At the r2SCAN+rVV10 level, C8H2ClIN2S2Se2 (Pc) shows a shortest C–I distance of 2.08 angstrom.

According to r2SCAN, SrGdSi4N7 (P6_3mc) has a shortest Si–N distance of 1.70 angstrom, a shortest Gd–N distance of 2.33 angstrom and a shortest Sr–N distance of 2.93 angstrom.

At the r2SCAN+rVV10 level, CsHgRhCl6 (P312) shows a shortest Rh–Cl distance of 2.34 angstrom, a shortest Hg–Cl distance of 2.68 angstrom and a shortest Cs–Cl distance of 3.41 angstrom.

According to r2SCAN, RbYO2 (R-3m) has a shortest Y–O distance of 2.31 angstrom and a shortest Rb–O distance of 2.91 angstrom.

At the r2SCAN level, Mg2MnIr5B2 (P4/mbm) shows a shortest Ir–B distance of 2.15 angstrom, a shortest Mn–Ir distance of 2.59 angstrom and a shortest Mg–B distance of 2.64 angstrom.

At the r2SCAN level, MgGaAl (P-6m2) shows a shortest Ga–Al distance of 2.63 angstrom and a shortest Mg–Mg bond length of 3.03 angstrom.

At the r2SCAN+rVV10 level, K3Pm2TmTe6 (C2/m) shows a shortest Tm–Te distance of 3.07 angstrom, a shortest Pm–Te distance of 3.16 angstrom and a shortest K–Te distance of 3.46 angstrom.

According to r2SCAN, MnRuZn2 (P4/mmm) has a shortest Mn–Ru distance of 2.67 angstrom and a shortest Zn–Zn bond length of 2.67 angstrom.

According to r2SCAN, BiCuO2 (P6_3/mmc) has a shortest Cu–O distance of 1.80 angstrom and a shortest Bi–O distance of 2.40 angstrom.

According to r2SCAN+rVV10, C10H14N2NiO6 (P2_1) has a shortest H–O distance of 0.97 angstrom, a shortest N–H distance of 1.03 angstrom, a shortest H–C distance of 1.08 angstrom, a shortest C–O distance of 1.24 angstrom, a shortest N–C distance of 1.34 angstrom and a shortest C–C bond length of 1.38 angstrom.

According to r2SCAN+rVV10, In4SnS4 (Pa-3) has a shortest In–S distance of 2.49 angstrom and a shortest In–Sn distance of 2.78 angstrom.

According to r2SCAN, Ho4GaSbS9 (Aea2) has a shortest Ga–S distance of 2.27 angstrom, a shortest Sb–S distance of 2.45 angstrom and a shortest Ho–S distance of 2.67 angstrom.

According to r2SCAN, Ba2Cu2ZrS5 (C2/m) has a shortest Cu–S distance of 2.30 angstrom, a shortest Zr–S distance of 2.58 angstrom and a shortest Ba–S distance of 3.05 angstrom.

According to r2SCAN, Bi2MoO6 (I-42m) has a shortest Mo–O distance of 1.76 angstrom and a shortest Bi–O distance of 2.38 angstrom.

At the r2SCAN level, Sr2Cu3O2Se2 (I4/mmm) shows a shortest Cu–O distance of 1.98 angstrom, a shortest Cu–Se distance of 2.50 angstrom and a shortest Sr–O distance of 2.58 angstrom.

According to r2SCAN+rVV10, Li2CaCeTe4 (P2/m) has a shortest Li–Te distance of 2.98 angstrom, a shortest Ce–Te distance of 3.04 angstrom and a shortest Ca–Te distance of 3.13 angstrom.

At the r2SCAN level, Co3Pd3Pt2 (Cmmm) shows a shortest Co–Pd distance of 2.60 angstrom and a shortest Co–Pt distance of 2.66 angstrom.

According to r2SCAN+rVV10, Zn2AlTe4 (P-42m) has a shortest Al–Te distance of 2.62 angstrom and a shortest Zn–Te distance of 2.63 angstrom.

At the r2SCAN+rVV10 level, Bi2Te2Cl (C2/m) shows a shortest Bi–Te distance of 2.97 angstrom and a shortest Bi–Cl distance of 3.06 angstrom.

According to r2SCAN, Mg3TcH7 (P6_3/mmc) has a shortest Tc–H distance of 1.74 angstrom and a shortest Mg–H distance of 1.91 angstrom.

According to r2SCAN, LiCdPuO5 (C2/c) has a shortest Pu–O distance of 1.83 angstrom, a shortest Li–O distance of 1.94 angstrom and a shortest Cd–O distance of 2.09 angstrom.

According to r2SCAN+rVV10, K2NaAg2Cl7 (I4/mmm) has a shortest Ag–Cl distance of 2.49 angstrom, a shortest K–Cl distance of 3.06 angstrom and a shortest Na–Cl distance of 3.42 angstrom.

At the r2SCAN+rVV10 level, Sn2BiAs (R-3m) shows a shortest Sn–As distance of 2.90 angstrom and a shortest Sn–Bi distance of 3.12 angstrom.

At the r2SCAN level, NaHoWO4(SeO4) (I-4) shows a shortest Se–O distance of 1.65 angstrom, a shortest W–O distance of 1.79 angstrom, a shortest Ho–O distance of 2.31 angstrom and a shortest Na–O distance of 2.45 angstrom.

At the r2SCAN level, NaAu2O4 (I41/a) shows a shortest Au–O distance of 1.97 angstrom and a shortest Na–O distance of 2.55 angstrom.

At the r2SCAN level, Co2MnAl (P4/mmm) shows a shortest Co–Al distance of 2.45 angstrom and a shortest Co–Mn distance of 2.45 angstrom.

At the r2SCAN level, SrPt2InSn (P2_1/m) shows a shortest Pt–Sn distance of 2.63 angstrom, a shortest Pt–In distance of 2.73 angstrom and a shortest Sr–Pt distance of 3.12 angstrom.

At the r2SCAN level, Ag6Zn4Al (Cmcm) shows a shortest Ag–Al distance of 2.56 angstrom and a shortest Ag–Zn distance of 2.58 angstrom.

According to r2SCAN+rVV10, C15H13NO5 (P1) has a shortest H–O distance of 0.97 angstrom, a shortest C–H distance of 1.08 angstrom, a shortest C–O distance of 1.21 angstrom, a shortest O–N distance of 1.22 angstrom and a shortest C–C bond length of 1.38 angstrom.

According to r2SCAN, Y2ScAs3 (P-3m1) has a shortest Sc–As distance of 2.78 angstrom and a shortest Y–As distance of 2.89 angstrom.

At the r2SCAN level, Zr2Pd4Pt3 (C2/m) shows a shortest Pd–Pd bond length of 2.79 angstrom, a shortest Pt–Pt bond length of 2.79 angstrom, a shortest Zr–Pt distance of 2.80 angstrom and a shortest Pd–Pt distance of 2.81 angstrom.

At the r2SCAN+rVV10 level, Cs3RhCl7 (P4/mbm) shows a shortest Rh–Cl distance of 2.31 angstrom and a shortest Cs–Cl distance of 3.41 angstrom.